Q: What does r2SCAN give for MgTa$_2$O$_6$ (magnesium tantalate) (space group P321)?
A: The rms displacement at 298 K (Mg, c) is 0.077 Å, the rms displacement at 298 K (Mg, perpendicular to c) is 0.064 Å, the rms displacement at 298 K (Ta, c) is 0.054 Å, the rms displacement at 298 K (Ta, perpendicular to c) is 0.055 Å, the rms displacement at 298 K (O, c) is 0.069 Å and the rms displacement at 298 K (O, perpendicular to c) is 0.069 Å.

Task: estimate the HSE06 result for Na on Ca's site next to O on F's site in CaF2 (space group Fm-3m) (remark: the host may rearrange around Na_Ca–O_F(+1); the host may rearrange around O_F(+1)).
Answer: binding energy (positive if they attract) (Na_Ca(0) + O_F(+1) → Na_Ca–O_F(+1)) 1.50 eV

Q: What does r2SCAN give for BaBPO5 (space group P3221)?
A: The bulk modulus is 89 GPa.

Task: estimate the r2SCAN result for the (110) surface plane of V$_3$Te$_4$ (space group C2/m) (outermost layer Te, subsurface V and Te).
Answer: tensile surface stress averaged over directions 0.1 N/m